We ran r2SCAN+rVV10 on nadorite (ClO₂PbSb) and found that its total magnetic moment per formula unit is 0.00 μB.

When Tl4PbO3 in R-3m is calculated with optB86b-vdW, the magnetic moment is 0.00 μB/formula unit.

We ran DFT (r2SCAN) on LaPd₄Y in F4̄3m, no. 216 and found that its magnetic moment is 0.00 μB/formula unit.

When CoNi in Pmma, no. 51 is calculated with PBEsol+SOC, the total magnetic moment per formula unit is 2.36 μ_B.

When NiPtRh₆ in Cmmm, no. 65 is calculated with r2SCAN+rVV10 (remark: doubtful; another spin order may be lower), the magnetic moment per formula unit is 2.36 μB.

We ran r2SCAN+rVV10 on PtSeTl₂ in I4/mcm, no. 140 and found that its net magnetic moment is 0.00 μB per formula unit.

When Ce₂HfN₂S₂ in I4/mmm, no. 139 is calculated with DFT (PBEsol) (remark: another spin order may be lower), the net magnetic moment is 1.93 μB per formula unit.

We ran DFT (r2SCAN) on TlAgO2 in R-3m and found that its total spin moment is 0.00 μB per formula unit.

When tetragonal dimolybdenum boride is calculated with r2SCAN+rVV10, the net moment per formula unit is 0.00 μB.

We ran DFT (r2SCAN) on B₂CoTa₂ in P4/mbm, no. 127 (remark: the magnetic order is undecided) and found that its total spin moment is 0.00 μB/formula unit.

When Co₄Ir₄RhTi₃ in P2/m, no. 10 is calculated with DFT (r2SCAN) (remark: doubtful: two programs disagree under PBEsol; another spin order may be lower), the net magnetic moment is 7.01 μB/formula unit.

When BaH₆Na₂Os in F4̄3m, no. 216 is calculated with DFT (r2SCAN), the total spin moment is 0.00 μB per formula unit.

When zinc carbodiimide (ZnCN₂) in R3̄m, no. 166 is calculated with r2SCAN+rVV10, the total spin moment is 0.00 μB per formula unit.

When BNZr₃ in Cmcm, no. 63 is calculated with DFT (r2SCAN), the magnetic moment per formula unit is 0.00 μB.

When CsNaCu6S4 in Cm is calculated with DFT (r2SCAN), the magnetic moment is 0.00 μB/formula unit.

When C₂CsO₆Sc in R3̄m, no. 166 is calculated with hybrid DFT (HSE06), the magnetic moment per formula unit is 0.00 μB.

When Fe6BGe2 in P-62m is calculated with PBEsol+SOC, the total spin moment per formula unit is 12.47 μB.

We ran DFT (r2SCAN) on Ga₃O₆Sc in P2₁/m, no. 11 and found that its total spin moment is 0.00 μB/formula unit.

When HNi₂ in Pbcn, no. 60 is calculated with DFT (r2SCAN) (remark: the magnetic order is undecided), the net magnetic moment is 0.73 μB per formula unit.

We ran MS-B86bl on Cl₆In₂RbTi in R3, no. 146 (remark: another spin order may be lower) and found that its net magnetic moment is 1.0 μB per formula unit.

When PbRuO3 in I4/mcm is calculated with DFT (PBE) (remark: another spin order may be lower), the total magnetic moment is 1.34 μB per formula unit.

When Bi₁₆O₄₈Sc₁₅Ta in R3, no. 146 is calculated with DFT (r2SCAN), the net moment per formula unit is 0.00 μB.

When SSeZn₂ in R3m, no. 160 is calculated with DFT (r2SCAN), the net magnetic moment is 0.00 μB/formula unit.

We ran r2SCAN+rVV10 on Na3OsCl8 in C222 and found that its total magnetic moment is 0.00 μB per formula unit.

We ran r2SCAN+U on Cr3MoO8 in P2 and found that its magnetic moment per formula unit is 8.00 μB.

When NaO₄TiY in P4/nmm, no. 129 is calculated with r2SCAN+rVV10, the total magnetic moment is 0.00 μB/formula unit.

When Zr7Te in Fm-3m is calculated with DFT (r2SCAN), the net magnetic moment is 0.00 μB per formula unit.

When Co₃Cs₂F₁₂Ti in C2/m, no. 12 is calculated with PBE+U (remark: another spin order may be lower), the magnetic moment per formula unit is 3.01 μB.

When CoF₆Tc in R3̄, no. 148 is calculated with r2SCAN+U, the magnetic moment is 0.00 μB/formula unit.

When RbLi4Cu3F12 in Im-3 is calculated with DFT (r2SCAN), the total magnetic moment per formula unit is 2.0 μ_B.

When Ba2InN in Cmcm is calculated with r2SCAN+rVV10, the magnetic moment per formula unit is 0.00 μB.

We ran DFT (r2SCAN) on Ga₃Sc in P6₃/mmc, no. 194 and found that its magnetic moment per formula unit is 0.00 μB.